Calculated properties

rhenium ruthenium phosphide (ReRuP) (Pnma, orthorhombic) by DFT (r2SCAN) => net moment 0.00 μB per atom
Pt4TiSi3 (Cmm2) by DFT (r2SCAN) (remark: doubtful: the cells may differ in a second way, such as a distortion that only some of them made, so their differences needn't come from the stated change) => lattice constant a 6.719 Å, lattice constant b 6.953 Å, mean distance from Pt to its 12 nearest neighbours 2.838 Å
ScNb2Ni9 (P4/mmm) by DFT (r2SCAN) => bulk modulus 201 GPa
BaPd2O3 (I41/amd), (001) surface, ending in half a plane of Pd over BaO3 by DFT (r2SCAN) => outer atoms move out from slab middle (Pd) -0.41 Å
HfTi5N5 (C2/m), dilute Co solute by DFT (r2SCAN) => heat of solution of Co 2.12 eV, heat of solution of Co at saturation 2.50 eV, change of volume by one atom of Co -1.6 Å³
calcium ruthenium cobalt silicide (CaRuCoSi2) (I-4m2, tetragonal), (100) slab, 8.0 Å thick film by MS-B86bl => density of states within about 0.2 eV of the Fermi level 0.579 states/eV per atom
YCoSn (P4/nmm) by DFT (r2SCAN) => volume 21.9 Å³ per atom
intermetallic Sr2PdAu3 (Pmm2, orthorhombic) by DFT (r2SCAN) => plasma frequency 4.54 eV, rms Fermi velocity 7.87 ×10⁵ m/s, resistivity times mean free path 19.3 ×10⁻¹⁶ Ω m², lowest plasma frequency 3.71 eV, highest plasma frequency 5.20 eV, resistivity times mean free path along best axis 14.1 ×10⁻¹⁶ Ω m²
rubidium gallium selenide (Rb3GaSe3) (C2/m, monoclinic) by r2SCAN+rVV10 shifted to the HSE06 gap => onset of direct absorption at 1 per μm 3.36 eV, calculated onset above band gap 0.29 eV, onset of direct absorption at 10 per μm 3.84 eV, direct absorption at 589 nm 0.00 per μm, efficiency of an ideal solar cell 0.5 μm thick by direct absorption 1.8 %
(001)-oriented Zr8O3N surface (C2/m, monoclinic), 2 Zr termination above 2 Zr and ON by DFT (r2SCAN) => work function 3.36 eV
intermetallic TiMo2Al2 (P4/mbm, tetragonal) by MACE-MPA-0 (machine-learned potential) => volume 15.5 Å³ per atom
Chevrel-type CdMo6Se8 by DFT (r2SCAN) => energy of formation -0.59 eV per atom
Ruddlesden–Popper Ba3Sn2O7, interstitial Sn, in the growth environment that most promotes this defect by r2SCAN with HSE06 band edges (remark: further charges may be stable) => formation energy with Fermi level at valence band top (charge 0) 7.48 eV
Ta3S2 (Aem2) by DFT (r2SCAN) => reflectance (450 nm) 47 %, reflectance (550 nm) 50 %, reflectance (633 nm) 51 %, reflectance (650 nm) 51 %
orthorhombic MnFeP (Pnma) by DFT (PBEsol) => resistivity at 300 K 86.0 μΩ cm
intermetallic BaCo4Sn6 (I-42m, tetragonal) by DFT (r2SCAN) => net moment 0.18 μB per atom